WC gives Ga3BP4 [Amm2, No. 38] a computed smallest direct gap of 0.814 eV.
r²SCAN gives NbRh2Pt6 [P42/mnm] a reflectance (450 nm) of 69 %, a reflectance (550 nm) of 64 %, a reflectance (633 nm) of 65 % and a reflectance (650 nm) of 66 %.
r²SCAN gives KHgCdF6 [P312, No. 149] a magnetisation of 0.071 T and a spin polarisation at Fermi level of -100 %.
r2SCAN+rVV10 gives C5H4O2N2 [P21] an elastic constant (C46) of -13.3 GPa.
r2SCAN + spin-orbit coupling predicts that n-type conduction in vacancy-ordered double perovskite Cs2ZrCl6 has a Seebeck coefficient at 300 K (doping 1e+18 per cm³) of -743 μV/K, a Seebeck coefficient at 300 K (doping 1e+19 per cm³) of -545 μV/K, a Seebeck coefficient at 300 K (doping 1e+20 per cm³) of -346 μV/K and a Seebeck coefficient at 300 K (doping 1e+21 per cm³) of -148 μV/K.
r2SCAN+rVV10 gives YAg3Cl6 [R-3, No. 148] a field gradient Vzz (Y) of -0.76 ×10²¹ V/m², a field gradient's asymmetry (Y) of 0.00, a field gradient Vzz (Cl) of 3.84 ×10²¹ V/m², a field gradient's asymmetry (Cl) of 0.95, a quadrupole coupling size (Cl) of 7.58 MHz and a highest NQR line (Cl) of 4.32 MHz.
r²SCAN gives BaGaC3 [P6/mmm, No. 191] a volume of 16.8 Å³/atom.
r²SCAN gives a random alloy of Mo0.733Ta0.267B [Cmcm] a volume of 10.5 Å³/atom.
r²SCAN predicts that Ca5Si3 [I4/mcm, No. 140] has a resistivity times mean free path along worst axis of 160 ×10⁻¹⁶ Ω m².
r²SCAN predicts that ScAuAs2 [P4/nmm, No. 129] has a states at the Fermi level of 0.33 per eV per atom.
r²SCAN predicts that Pt8Al2Si [C2/m, No. 12] has a width of hyperbolic range of 0.00 eV and a mean interband ε2 from 800 to 2500 nm of 47.
r²SCAN gives CaBi2SiO6 [Cc, No. 9] a net moment of 0.00 μB/atom.
r2SCAN+rVV10 with HSE06 band edges gives Fm-3m ScS(100) on Fm-3m ScN(100) (remark: this method failed a lab check: a barrier's change between two metals on one substrate) an electron barrier of -0.12 eV and a hole barrier of 1.04 eV.
r2SCAN+rVV10 predicts that K2CdU2Se6 [C2/m] has a volume of 30.9 Å³/atom.
r2SCAN+U predicts that Ba3MgFe2O9 [P-3m1, No. 164] has a magnetisation of 0.39 T and a spin polarisation at Fermi level of -41 %.
r²SCAN gives ScNb2Co9 [R-3m, No. 166] a quadrupole coupling size (Nb) of 48.9 MHz and a highest NQR line (Nb) of 8.15 MHz.